DFT results

We ran r2SCAN on B12 K1 Np1 (space group Fm-3m) and found that its cell volume (56 atoms) is 576.2 Å³ and its volume per atom is 10.29 Å³.
When Ag1 Ti1 (space group R-3m) is calculated with r2SCAN, the volume of the conventional unit cell (hexagonal axes) is 102.2 Å³ and the number of atoms in the cell is 6.
We ran WC on Cu1 Ga1 S1 Se1 (space group I212121) and found that its cell volume (16 atoms) is 326.3 Å³ and its volume per atom is 20.39 Å³.
When ordered Sr2FeW0.5Mo0.5O6 (space group P-1) is calculated with r2SCAN+U, the volume of the unit cell (20 atoms) is 248.8 Å³.
We ran r2SCAN on As1 Se1 Th1 (space group P4/nmm) and found that its cell volume V (Z = 2) is 146.6 Å³.
We ran PBE on Li4Y3Mg2Si5 (space group Immm) and found that its volume of the conventional unit cell is 521.6 Å³ and its number of formula units Z is 2.
We ran PBEsol on Au1 Cu1 Hg2 Si2 (space group F222) and found that its volume of the unit cell is 420.8 Å³ and its number of formula units Z is 4.
When cubic Laves phase NdPt2 is calculated with BLYP, the cell volume V (24 atoms) is 503.0 Å³ and the volume per atom is 20.96 Å³.
We ran PET-OMat-S (machine-learned potential) on Mn7 Pd3 (space group C2/m) and found that its unit cell volume (20 atoms) is 291.4 Å³.
We ran r2SCAN on Fe2 Ge3 (space group P-4c2) and found that its volume of the unit cell is 280.0 Å³ and its number of atoms in the cell is 20.
We ran PBE on MgCdSn2O4 (space group Pm) and found that its cell volume V is 139.5 Å³, its number of formula units Z is 1 and its volume per atom is 17.44 Å³.
We ran r2SCAN+D4 on Rb2CdZn2O4 (space group C2/m) and found that its unit cell volume (Z = 2) is 285.6 Å³.
We ran PBE+D3 on GdVO4 (space group I41/amd) and found that its unit cell volume is 330.7 Å³ and its number of atoms in the cell is 24.
We ran r2SCAN on Al4 Nb1 Sc1 (space group F-43m) and found that its unit cell volume is 401.0 Å³ and its number of formula units Z is 4.
We ran SG4 on Al1 Mo1 Ni1 Ti1 (space group Cmm2) and found that its cell volume V is 332.2 Å³ and its number of formula units Z is 6.
We ran CHGNet 0.3.0 (machine-learned potential) on hcp Gd (space group P63/mmc) and found that its volume of the unit cell (2 atoms) is 66.13 Å³ and its volume per atom is 33.07 Å³.